According to r²SCAN shifted to the HSE06 gap, TaLi5O5 (C2/m) has a static refractive index n(0) of 1.82, a high-frequency relative permittivity of 3.32, a refractive index at 589 nm of 1.85, a birefringence in the long-wavelength limit of 0.031, a birefringence at 589 nm of 0.032 and a ν_d of 37.

At the r²SCAN shifted to the HSE06 gap + spin-orbit coupling level, TlUO3Cl (P21/m) shows a static refractive index n(0) of 2.04, a high-frequency relative permittivity of 4.16, a refractive index at 589 nm of 2.11, a birefringence in the long-wavelength limit of 0.095, a birefringence at 589 nm of 0.118 and a ν_d of 17.

At the r²SCAN+rVV10 shifted to the HSE06 gap level, C10H11N3O2 (P-1) shows a static refractive index n(0) of 1.84, a high-frequency relative permittivity of 3.38, a refractive index at 589 nm of 1.96, a birefringence in the long-wavelength limit of 0.582, a birefringence at 589 nm of 0.688 and an optical absorption edge at 1 μm⁻¹ (direct transitions only) of 2.65 eV.

At the r²SCAN+rVV10 shifted to the HSE06 gap level, InSb3S6 (Cmc21) shows a static refractive index n(0) of 3.01, a high-frequency relative permittivity of 9.06, a refractive index at 589 nm of 3.66, a birefringence in the long-wavelength limit of 0.220, a birefringence at 589 nm of 0.398 and an optical absorption edge at 1 μm⁻¹ (direct transitions only) of 2.05 eV.

At the r²SCAN+rVV10 shifted to the HSE06 gap level, KBiHgBr6 (P312) shows a static refractive index n(0) of 2.02, a high-frequency relative permittivity of 4.09, a refractive index at 589 nm of 2.11, a birefringence in the long-wavelength limit of 0.028, a birefringence at 589 nm of 0.034 and a ν_d of 16.

At the r²SCAN shifted to the HSE06 gap level, RhScCa3O6 (R-3c) shows a static refractive index n(0) of 2.07, a high-frequency relative permittivity of 4.29, a refractive index at 589 nm of 2.12, a birefringence in the long-wavelength limit of 0.155, a birefringence at 589 nm of 0.174 and a ν_d of 30.

According to r²SCAN shifted to the HSE06 gap, Na3LiRuO5 (P-1) has a static refractive index n(0) of 2.48, a high-frequency relative permittivity of 6.17, a refractive index at 589 nm of 1.77, a birefringence in the long-wavelength limit of 0.482, a birefringence at 589 nm of 1.072 and an optical absorption edge at 1 μm⁻¹ (direct transitions only) of 1.56 eV.

According to r²SCAN+rVV10 shifted to the HSE06 gap, PuCdNa2Se4 (P2/m) has a static refractive index n(0) of 2.71, a high-frequency relative permittivity of 7.35, a refractive index at 589 nm of 2.65, a birefringence in the long-wavelength limit of 0.365, a birefringence at 589 nm of 0.245 and an optical absorption edge at 1 μm⁻¹ (direct transitions only) of 1.26 eV.

At the r²SCAN shifted to the HSE06 gap level, ScMn2S4 (P41) shows a static refractive index n(0) of 2.88, a high-frequency relative permittivity of 8.29, a refractive index at 589 nm of 3.27, a birefringence in the long-wavelength limit of 0.124, a birefringence at 589 nm of 0.530 and an optical absorption edge at 1 μm⁻¹ (direct transitions only) of 1.35 eV.

According to r²SCAN+rVV10 shifted to the HSE06 gap, SnAgAsTe3 (P21/m) has a static refractive index n(0) of 5.35, a high-frequency relative permittivity of 28.7, a refractive index at 589 nm of 4.26, a birefringence in the long-wavelength limit of 1.636, a birefringence at 589 nm of 0.857 and an optical absorption edge at 1 μm⁻¹ (direct transitions only) of 1.01 eV.

At the r²SCAN shifted to the HSE06 gap level, Ti2K6O7 (P21/c) shows a static refractive index n(0) of 1.67, a high-frequency relative permittivity of 2.80, a refractive index at 589 nm of 1.70, a birefringence in the long-wavelength limit of 0.037, a birefringence at 589 nm of 0.040 and a ν_d of 35.

According to r²SCAN shifted to the HSE06 gap, Na2ScF5 (Cmcm) has a static refractive index n(0) of 1.36, a high-frequency relative permittivity of 1.85, a refractive index at 589 nm of 1.37, a birefringence in the long-wavelength limit of 0.034, a birefringence at 589 nm of 0.035 and a ν_d of 78.

According to r²SCAN+rVV10 shifted to the HSE06 gap, Sn2KCs2Br7 (I4/mmm) has a static refractive index n(0) of 2.22, a high-frequency relative permittivity of 4.91, a refractive index at 589 nm of 2.46, a birefringence in the long-wavelength limit of 0.249, a birefringence at 589 nm of 0.270 and an optical absorption edge at 1 μm⁻¹ (direct transitions only) of 1.36 eV.

At the r²SCAN+U+rVV10 shifted to the HSE06 gap level, C9H10CoO9 (P-1) shows a static refractive index n(0) of 1.73, a high-frequency relative permittivity of 2.99, a refractive index at 589 nm of 1.77, a birefringence in the long-wavelength limit of 0.286, a birefringence at 589 nm of 0.328 and a ν_d of 23.

At the r²SCAN+rVV10 shifted to the HSE06 gap level, NaH2Cl3 (P21/m) shows a static refractive index n(0) of 1.57, a high-frequency relative permittivity of 2.47, a refractive index at 589 nm of 1.59, a birefringence in the long-wavelength limit of 0.094, a birefringence at 589 nm of 0.099 and a ν_d of 51.

According to r²SCAN shifted to the HSE06 gap, IrRb2Br2F4 (I4/mmm) has a static refractive index n(0) of 1.73, a high-frequency relative permittivity of 3.00, a refractive index at 589 nm of 1.78, a birefringence in the long-wavelength limit of 0.258, a birefringence at 589 nm of 0.287 and an optical absorption edge at 1 μm⁻¹ (direct transitions only) of 4.92 eV.

At the r²SCAN shifted to the HSE06 gap level, Pt2Li5H9 (I4/mcm) shows a static refractive index n(0) of 2.25, a high-frequency relative permittivity of 5.06, a refractive index at 589 nm of 2.40, a birefringence in the long-wavelength limit of 0.141, a birefringence at 589 nm of 0.218 and an optical absorption edge at 1 μm⁻¹ (direct transitions only) of 3.25 eV.

According to r²SCAN shifted to the HSE06 gap, NpNa5S5 (C2/m) has a static refractive index n(0) of 2.21, a high-frequency relative permittivity of 4.86, a refractive index at 589 nm of 2.76, a birefringence in the long-wavelength limit of 0.068, a birefringence at 589 nm of 0.209 and an optical absorption edge at 1 μm⁻¹ (direct transitions only) of 1.81 eV.

At the r²SCAN+U shifted to the HSE06 gap level, Cr2Ca2O7 (P-1) shows a static refractive index n(0) of 2.11, a high-frequency relative permittivity of 4.46, a refractive index at 589 nm of 2.15, a birefringence in the long-wavelength limit of 0.165, a birefringence at 589 nm of 0.299 and an optical absorption edge at 1 μm⁻¹ (direct transitions only) of 1.93 eV.

According to r²SCAN+rVV10 shifted to the HSE06 gap, Rb6AuBr5 (C2/m) has a static refractive index n(0) of 1.70, a high-frequency relative permittivity of 2.88, a refractive index at 589 nm of 1.74, a birefringence in the long-wavelength limit of 0.000, a birefringence at 589 nm of 0.000 and a ν_d of 21.

According to r²SCAN shifted to the HSE06 gap, PbLi2O3 (C2/c) has a static refractive index n(0) of 2.14, a high-frequency relative permittivity of 4.56, a refractive index at 589 nm of 2.26, a birefringence in the long-wavelength limit of 0.038, a birefringence at 589 nm of 0.043 and an optical absorption edge at 1 μm⁻¹ (direct transitions only) of 2.85 eV.

According to r²SCAN shifted to the HSE06 gap, BiMgGa2O6 (C2/c) has a static refractive index n(0) of 2.37, a high-frequency relative permittivity of 5.60, a refractive index at 589 nm of 2.32, a birefringence in the long-wavelength limit of 0.399, a birefringence at 589 nm of 0.524 and an optical absorption edge at 1 μm⁻¹ (direct transitions only) of 1.01 eV.

According to r²SCAN shifted to the HSE06 gap, Ca2CmSbO6 (Pc) has a static refractive index n(0) of 1.91, a high-frequency relative permittivity of 3.64, a refractive index at 589 nm of 1.94, a birefringence in the long-wavelength limit of 0.029, a birefringence at 589 nm of 0.031 and a ν_d of 48.

At the r²SCAN+rVV10 shifted to the HSE06 gap level, PbCs2Cl4 (I4/mmm) shows a static refractive index n(0) of 1.78, a high-frequency relative permittivity of 3.18, a refractive index at 589 nm of 1.85, a birefringence in the long-wavelength limit of 0.039, a birefringence at 589 nm of 0.068 and a ν_d of 15.